DFT results

[r²SCAN] Sr2CuAuP2 (space group P-6m2): plasma frequency = 1.13 eV, rms Fermi velocity = 3.14 ×10⁵ m/s, resistivity times mean free path = 143 ×10⁻¹⁶ Ω m², lowest plasma frequency = 0.38 eV, highest plasma frequency = 1.36 eV, resistivity times mean free path along best axis = 103 ×10⁻¹⁶ Ω m²
[HSE06] Y2GaAl (space group P4/mmm): bulk modulus = 66 GPa
[r²SCAN+rVV10] Cs2Ag2TiSe4 (space group C222): nearest neighbours (Ti–Se) = 2.42 Å, nearest neighbours (Ag–Se) = 2.64 Å, nearest neighbours (Cs–Se) = 3.60 Å
[HISS] Nb4Mo3Ni2 (space group P-3m1), -2.25% uniaxial strain parallel to [1-100]: computed band gap = 0.0 eV
[r²SCAN] half-Heusler ScPdSb, absolute temperature 600 K: frequency below which heat is carried (50%) = 65 cm-1, frequency below which heat is carried (90%) = 114 cm-1
[r²SCAN] BaCa2Cu2Ga2 (space group R-3m): formation energy = -0.3 eV/atom
[HSE06] Li4Co5SnO12 (space group C2/m): computed least direct gap = 2.81 eV, computed band gap with spin-orbit coupling = 2.77 eV
[r²SCAN] MnPt12Sn3 (space group P4/mmm): mean Bader basin volume (Mn) = 9.7 Å³, mean Bader basin volume (Pt) = 17.1 Å³, mean Bader basin volume (Sn) = 13.5 Å³
[HISS] Ca2Mg3Pd2 (space group C2/m), +2% biaxial strain in the (001) plane: density of states within about 0.2 eV of the Fermi level = 0.401 states/eV per atom, energy relative to the unstrained cell = 3.584 meV/atom, mean in-plane stress, positive in tension = 1.264 GPa
[r²SCAN] Y2In2Se3S3 (space group P1): density = 4.755 g/cm³, mean distance to the nearest neighbour = 2.611 Å, lattice constant a = 6.859 Å, lattice constant b = 6.952 Å, lattice constant c = 7.248 Å, mean distance from Se to its 4 nearest neighbours = 2.815 Å
[r²SCAN] Mg8Ir2Cu (space group C2/m): electrons per atom (filled shells, Ir 5d) = 8.8, band centre from the Fermi level (filled shells, Ir 5d) = -2.22 eV, electrons per atom (filled shells, Cu 3d) = 9.9, band centre from the Fermi level (filled shells, Cu 3d) = -3.03 eV
[r²SCAN+rVV10] K2NaErBr6 (space group P2_1/c): quadrupole coupling size (Na) = 0.422 MHz, highest NQR line (Na) = 0.232 MHz
[r²SCAN with spin–orbit coupling] CdH10C8O12 (space group P-1), p-type transport: highest power factor over relaxation time (300 K) = 17 ×10¹⁰ W/(m K² s), highest power factor over relaxation time (600 K) = 20 ×10¹⁰ W/(m K² s), highest power factor over relaxation time (900 K) = 18 ×10¹⁰ W/(m K² s)
[r²SCAN] KCuMnSe3 (space group P2_1/m): resistivity times mean free path along worst axis = 321 ×10⁻¹⁶ Ω m², spin polarisation of current = 59 %
[r²SCAN] Ca8RhSn2 (space group C2/m): elastic constant (C44) = 24.9 GPa, elastic constant (C55) = 13.3 GPa, elastic constant (C66) = 28.2 GPa, elastic constant (C15) = -5.1 GPa, elastic constant (C25) = 2.9 GPa, elastic constant (C35) = -5.3 GPa
[r²SCAN] La5Ru2Sn (space group I4/mcm): interband ε2 (3 eV) = 16, interband ε2 (5 eV) = 6.0
[r²SCAN, for the best-conducting or the mean polarisation] AuCdIn (space group R-3m): energy of the lowest plasmon for the best-conducting or the mean polarisation = 8.19 eV
[r²SCAN] Ta2GaC MAX phase: resistivity rise at 300 K = 0.39 % per K, resistivity at 77 K = 2.9 μΩ cm, resistivity of 8nm wire along best of three axes at 300 K = 25 μΩ cm, current weighted mean free path at 300 K = 7.3 nm, Drude lifetime at 300 K = 10 fs, electronic thermal conductivity by Wiedemann Franz at 300 K = 38 W/(m K)
[r²SCAN] Ca6Zn5In (space group Cmmm): wavelength (dip in reflectance) = 630 nm, reflectance (dip in reflectance) = 47 %
[r²SCAN+rVV10] RbTlSnI4 (space group I4mm): nearest neighbours (Sn–I) = 3.01 Å, nearest neighbours (Tl–I) = 3.24 Å, nearest neighbours (Rb–I) = 3.50 Å
[r²SCAN] Zr6RhBi (space group Pm-3): formation energy = -0.3 eV/atom
[r²SCAN] AgGaSeS (space group Cc): formation energy = -0.6 eV/atom
[r²SCAN] Mg3Rh4Ga (space group P4/mmm): volume = 14 Å³/atom
[HSE06] sodium tetrasulfide (space group I-42d): computed least direct gap = 3.18 eV, computed band gap with spin-orbit coupling = 3.09 eV